Simulation summary

AgAl3As2Se2 [P-4m2], self-trapped electron
functional: r²SCAN
remark: no self-trapped carrier was found
energy gain of the trapped state over the delocalized state: 0.00 eV

tetragonal AgCd2AlO4 [I-42m], small hole polaron
functional: r²SCAN
energy gain of the trapped state over the delocalized state: 0.47 eV
energy level above the valence band maximum: 1.05 eV
lattice distortion energy: 0.58 eV

trigonal Na14Cd2O9 [P-3], small hole polaron
functional: r²SCAN
energy gain of the trapped state over the delocalized state: 0.66 eV
energy level above the valence band maximum: 1.46 eV
lattice distortion energy: 0.80 eV

monoclinic Ca4GeN4 [P21/c], small electron polaron
functional: r²SCAN
remark: no self-trapped carrier was found
energy gain of the trapped state over the delocalized state: 0.00 eV

monoclinic NH4Y(C2O4)(SO4)·H2O [P21/c], small electron polaron
functional: r²SCAN+rVV10
energy gain of the trapped state over the delocalized state: 1.19 eV
energy level below the conduction band minimum: 2.55 eV
lattice distortion energy: 1.36 eV
migration barrier: 0.42 eV

Y6WO12 [R-3], self-trapped electron
functional: r²SCAN
energy gain of the trapped state over the delocalized state: 0.87 eV
energy level below the conduction band minimum: 1.84 eV
lattice distortion energy: 0.97 eV

orthorhombic BaGeO3 [P212121], small hole polaron
functional: r²SCAN
energy gain of the trapped state over the delocalized state: 0.87 eV
energy level above the valence band maximum: 2.24 eV
lattice distortion energy: 1.37 eV

AgZn2GaSe4 [I-42m], self-trapped electron
functional: r²SCAN
remark: no self-trapped carrier was found
energy gain of the trapped state over the delocalized state: 0.00 eV

YAG (Y3Al5O12) [Ia-3d], self-trapped electron
functional: r²SCAN
energy gain of the trapped state over the delocalized state: 0.25 eV
energy level below the conduction band minimum: 1.03 eV
lattice distortion energy: 0.78 eV

cubic Ca2NF [Fd-3m], small hole polaron
functional: r²SCAN
energy gain of the trapped state over the delocalized state: 0.51 eV
energy level above the valence band maximum: 1.13 eV
lattice distortion energy: 0.62 eV